Tl2TiS4 (space group Pbca) by r²SCAN → volume of the conventional unit cell 1387 Å³, number of formula units Z 8